Within r2SCAN, Ag2BeGeS4 in I-4 is found to have a mean static permittivity of 9.1, a mean polar phonon of 39 meV and a mean phonon of 29 meV. Electrons in the conduction band of wurtzite zinc monoxide in P6₃mc, hexagonal was studied in HSE06 with spin–orbit coupling, where its Seebeck coefficient at 900 K (doping 1e+18 per cm³) equals -461 μV/K, its Seebeck coefficient at 900 K (doping 1e+19 per cm³) equals -267 μV/K and its Seebeck coefficient at 900 K (doping 1e+20 per cm³) equals -104 μV/K. Within r²SCAN+rVV10, Hg2SiTe4 in I-42m is found to have a distance to the next valence band of 0.00 eV. Within PBEsol, triclinic AlAsS₃Se in P1, triclinic is found to have a lowest optical phonon at the zone centre (negative if imaginary) of 63.85 cm⁻¹, a mean electronic relative permittivity of 6.643 and a long-wavelength refractive index (mean over directions) of 2.577. Within r2SCAN, orthorhombic KSi₂BO₆ in P2₁2₁2₁, orthorhombic is found to have a formation energy of -2.9 eV per atom. Within r2SCAN, hexagonal Ca₃GaN₃ in P6₃/m, hexagonal (remark: without LO-TO splitting) is found to have a highest zone-center phonon of 632 cm⁻¹. rhombohedral Zn₂SbTi₃O₈ in R3̄m, rhombohedral (biaxially strained by +1% in the (101̄0) plane) was studied in PBEsol+DMFT, where its theoretical band gap equals 0.0 eV. Within r2SCAN, hexagonal Ba₂In₆Sn₃ in P6̄2m, hexagonal is found to have a mean Bader basin volume (Ba) of 30.7 Å³, a mean Bader basin volume (In) of 29.5 Å³ and a mean Bader basin volume (Sn) of 36.4 Å³. The (001) surface of γ-TeO2 in P212121 (ending in O over Te, from the bulk band edges) was studied in HSE06, where its surface electron affinity equals 3.5 eV. monoclinic Ba₂CaP₂ in P2₁/c, monoclinic (at 600 kelvin) was studied in r²SCAN+rVV10, where its lattice thermal conductivity within one 100 nm grain (a) equals 0.50 W/(m K), its lattice thermal conductivity within one 100 nm grain (b) equals 0.61 W/(m K) and its lattice thermal conductivity within one 100 nm grain (c) equals 0.58 W/(m K). YCoGa3 in Pm-3m was studied in r2SCAN, where its field gradient Vzz (Y) equals 7.39 ×10²¹ V/m², its field gradient's asymmetry (Y) equals 0.00, its field gradient Vzz (Co) equals 3.93 ×10²¹ V/m², its field gradient's asymmetry (Co) equals 0.00, its quadrupole coupling size (Co) equals 39.9 MHz and its highest NQR line (Co) equals 8.55 MHz. Within r2SCAN, NiPtCu in Imm2 is found to have a reflectance (450 nm) of 58 %, a reflectance (550 nm) of 64 %, a reflectance (633 nm) of 68 % and a reflectance (650 nm) of 68 %. Se on Te's site in BaTe3 in P-421m (site 4e at 0.2 0.7 0.5, in the growth that favours it most) was studied in r²SCAN+rVV10 with HSE06 band edges, where its formation energy with Fermi level at valence band top (charge 0) equals 0.16 eV, its formation energy with Fermi level at valence band top (charge -1) equals 1.90 eV and its formation energy with Fermi level at valence band top (charge -2) equals 3.54 eV. orthorhombic lanthanum fluoroselenide in Pnma, orthorhombic (at 300 kelvin) was studied in r²SCAN+rVV10, where its frequency below which heat is carried in 100 nm grains (50%) equals 49 cm-1 and its frequency below which heat is carried in 100 nm grains (90%) equals 146 cm-1. Within r²SCAN+rVV10, triclinic C₂₃H₃₀O₉ in P1, triclinic is found to have a volume of 9 Å³ per atom. a Ga₃Cu gate electrode on SiO₂ was studied in r2SCAN (remark: a learned potential made the glass), where its effective work function equals 4.077 eV, its work function of the parted electrode equals 4.279 eV and its unrelaxed work of separation equals 0.038 J/m². Within DD-RSH-CAM, a selenium-site vacancy (V_Se) in orthorhombic Cu₃NbSe₂S₂ in Cmm2, orthorhombic is found to have a transition level above valence band (+1/0) of 1.14 eV and a transition level below conduction band (+1/0) of 1.63 eV. Within r2SCAN, tetragonal Cs₂K₂AuCl₃ in P4/mmm, tetragonal is found to have a formation energy of -1.7 eV per atom. Within r²SCAN+rVV10 with HSE06 band edges, cubic AgSbF₆ (100) on a hexagonal AlN (101̄0) substrate is found to have a valence offset (film less substrate) of -2.25 eV and a conduction offset (film less substrate) of -4.55 eV. In3Te4 in C2/m was studied in r²SCAN+rVV10, where its permittivity at 633 nm (ε1) equals 7.1 and its permittivity at 633 nm (ε2) equals 12. Within r2SCAN, a carbon–germanium defect pair (C_O–Ge_Zr) in monoclinic zirconium(IV) oxide in P2₁/c, monoclinic is found to have a transition level above valence band (+4/+2) of 1.76 eV and a transition level above valence band (+2/-2) of 2.53 eV. The (10-12) surface of RbYTe2 in P63/mmc was studied in r²SCAN+rVV10, where its surface energy equals 0.5 J/m². Within LDA, tetragonal Ba₃Hf₂O₇ in I4/mmm, tetragonal (+1.5% biaxial strain in (100), no Poisson relaxation) is found to have a theoretical smallest direct gap of 3.576 eV. Within r2SCAN, the (011̄2) rhombohedral Al₃CrO₆ surface in R3, rhombohedral is found to have a surface energy of 1.8 J/m². monoclinic Sr₃Ce₂UN₆ in C2/m, monoclinic was studied in r2SCAN, where its states at the Fermi level equals 0.66 per eV per atom. UCm4O10 in I4/m was studied in r2SCAN, where its theoretical band gap equals 0.0 eV. Within r²SCAN+rVV10, orthorhombic SbAsSe₃ in Pnma, orthorhombic is found to have a mean Bader basin volume (Sb) of 24.7 Å³, a mean Bader basin volume (As) of 17.5 Å³ and a mean Bader basin volume (Se) of 29.0 Å³. Within r2SCAN, orthorhombic La₄ZnSn₃ in Pmm2, orthorhombic is found to have a plasma frequency of 1.88 eV, a rms Fermi velocity of 2.83 ×10⁵ m/s, a resistivity times mean free path of 42.8 ×10⁻¹⁶ Ω m², a lowest plasma frequency of 0.47 eV, a highest plasma frequency of 2.85 eV and a resistivity times mean free path along best axis of 19.8 ×10⁻¹⁶ Ω m². Within r²SCAN+rVV10, P63/mmc InGaO3(11-20) on F-43m CdS(110) is found to have a work of separation of 1.03 J/m², a shortest distance across of 2.23 Å and an interface dipole of -0.769 eV. Within r2SCAN, monoclinic Ba₂LaBiO₆ in C2/m, monoclinic is found to have a strongest Raman line of 646 cm-1, a strongest Raman line percent of area of 54, a strongest Raman line efficiency of 1400 ×10⁻⁹ per cm per sr, a total Raman efficiency of 2600 ×10⁻⁹ per cm per sr and a mean electronic permittivity of 4.45. Within HSE06 with spin–orbit coupling, electrons in the conduction band of trigonal BiScTeO₆ in P3̄1c, trigonal is found to have a highest power factor over relaxation time (300 K) of 11 ×10¹⁰ W/(m K² s), a highest power factor over relaxation time (600 K) of 25 ×10¹⁰ W/(m K² s) and a highest power factor over relaxation time (900 K) of 32 ×10¹⁰ W/(m K² s). Electrons in the conduction band of hexagonal WMoSe₄ in P6̄m2, hexagonal was studied in r²SCAN with spin–orbit coupling (remark: The undoped crystal's own electrons and holes change the coefficient by 10 μV/K or more up to 10¹⁸ per cm³ at 900 K, and the second set's often at heavier doping and lower temperature too. Those values hang on the gap, and on giving electrons and holes the same relaxation time. r2SCAN usually makes a gap too narrow. HSE06 gives these bands a gap of 1.30 eV), where its highest power factor over relaxation time (300 K) equals 24 ×10¹⁰ W/(m K² s), its highest power factor over relaxation time (600 K) equals 54 ×10¹⁰ W/(m K² s) and its highest power factor over relaxation time (900 K) equals 73 ×10¹⁰ W/(m K² s).